{"compound": "tetragonal NaSbTe2", "space_group": "P4/mmm", "method": "PBE+D3(BJ)", "cell volume [Å³]": 116.8, "number of formula units Z": 1}
{"compound": "tetragonal TaIrRhZn", "space_group": "I-4m2", "method": "LAK", "cell volume [Å³]": 121.8, "number of formula units Z": 2}
{"compound": "orthorhombic BaAg2SiO4", "space_group": "I222", "method": "r2SCAN", "cell volume [Å³]": 235.5, "number of formula units Z": 2}
{"compound": "orthorhombic Sr2SI2", "space_group": "Ibam", "method": "PBE", "cell volume (Z = 4) [Å³]": 816.5, "volume per atom [Å³]": 40.82}
{"compound": "tetragonal Ba2AgIn7", "space_group": "P-4m2", "method": "r2SCAN", "cell volume [Å³]": 293.4, "number of atoms in the cell": 10}
{"compound": "tetragonal Pd2AuGa", "space_group": "P42/mmc", "method": "PET-OMat-S (machine-learned potential)", "cell volume [Å³]": 254.1, "number of formula units Z": 4}
{"compound": "pyrophyllite dehydroxylate (Al2Si4O11)", "method": "SevenNet-0+D3(BJ) (machine-learned potential)", "cell volume (Z = 1) [Å³]": 223.4}
{"compound": "monoclinic Li2MgZrSe4", "space_group": "P2/m", "method": "PET-OMAD-S+D3(BJ) (machine-learned potential)", "cell volume (Z = 1) [Å³]": 151.2, "volume per atom [Å³]": 18.90}
{"compound": "Mo2IrRu5Al4", "space_group": "I4/mmm", "method": "r2SCAN", "cell volume [Å³]": 329.5, "number of formula units Z": 2}
{"compound": "orthorhombic TlPbBr3", "space_group": "Pnma", "method": "PBEsol", "cell volume (20 atoms) [Å³]": 640.0}
{"compound": "orthorhombic Ca3Sn2O7", "space_group": "Cmmm", "method": "PBEsol", "cell volume [Å³]": 323.6, "number of formula units Z": 2, "volume per atom [Å³]": 13.48}
{"compound": "Y3Ag3Pb2Si", "space_group": "P-62m", "method": "PET-MAD-S 1.6 (machine-learned potential)", "cell volume (Z = 1) [Å³]": 207.2}
{"compound": "rhombohedral Mg2SiGeSe6", "space_group": "R3", "method": "HSE12s", "cell volume (hexagonal axes) [Å³]": 646.9, "number of formula units Z": 3, "volume per atom [Å³]": 21.56}
{"compound": "cubic TiIr2Zn", "space_group": "Fm-3m", "method": "HSE06", "cell volume (Z = 4) [Å³]": 223.4}
{"compound": "Mg6Zn14UTe3O32", "space_group": "C2", "method": "HSE06", "cell volume [Å³]": 1267, "number of formula units Z": 2}
{"compound": "tetragonal ScIr2Si2", "space_group": "I4/mmm", "method": "r2SCAN", "cell volume (Z = 2) [Å³]": 156.1}
{"compound": "CrCo", "space_group": "Pnma", "method": "mBEEF", "cell volume [Å³]": 82.58, "number of atoms in the cell": 8}
{"compound": "B3 silver bromide", "method": "MS2", "cell volume (8 atoms) [Å³]": 242.9}
{"compound": "monoclinic HgCN2 (mercury(II) cyanamide)", "space_group": "P21/c", "method": "r2SCAN+D4", "cell volume [Å³]": 244.5, "number of formula units Z": 4, "volume per atom [Å³]": 15.28}
{"compound": "anti-Ruddlesden-Popper Na4OI2", "method": "r2SCAN+rVV10", "cell volume (14 atoms) [Å³]": 335.3, "volume per atom [Å³]": 23.95}
{"compound": "tetragonal KNa2(BF4)F2", "space_group": "I-4m2", "method": "r2SCAN+rVV10", "cell volume (20 atoms) [Å³]": 267.8}
{"compound": "alpha-cristobalite silica", "space_group": "P41212", "method": "PBEsol", "cell volume [Å³]": 179.2, "number of atoms in the cell": 12, "volume per atom [Å³]": 14.93}
{"compound": "orthorhombic YIn2N3", "space_group": "Pmn21", "method": "r2SCAN", "cell volume (Z = 12) [Å³]": 1104}
{"compound": "orthorhombic NaLi2C3", "space_group": "Imm2", "method": "PBEsol", "cell volume (24 atoms) [Å³]": 342.7}
{"compound": "rhombohedral Ga3Al2P3Bi2", "space_group": "R3m", "method": "PBEsol", "cell volume (hexagonal axes, 30 atoms) [Å³]": 733.9}
{"compound": "trigonal Ga2AlN2Sb", "space_group": "P3m1", "method": "PET-MAD-S 1.6 (machine-learned potential)", "cell volume (12 atoms) [Å³]": 194.1}
{"compound": "Pb3SSe2", "space_group": "C2/m", "method": "SOGGA", "cell volume [Å³]": 325.6, "number of atoms in the cell": 12}
{"compound": "orthorhombic NiCu3", "space_group": "Cmmm", "method": "r2SCAN", "cell volume (8 atoms) [Å³]": 89.73}
{"compound": "tetragonal Pt2CoNiGe2", "space_group": "P-4m2", "method": "r2SCAN", "cell volume (Z = 1) [Å³]": 81.14, "volume per atom [Å³]": 13.52}
{"compound": "tetragonal CdCuF4", "space_group": "P4/mmm", "method": "LDA", "remark": "not the ground state", "cell volume (Z = 1) [Å³]": 66.56}
{"compound": "orthorhombic CaCr2Nb2O9", "space_group": "Aea2", "method": "PBE+U", "cell volume [Å³]": 736.4, "number of formula units Z": 4}
{"compound": "hexagonal Pt5Al", "space_group": "P-62m", "method": "PBEsol", "cell volume (Z = 1) [Å³]": 89.02}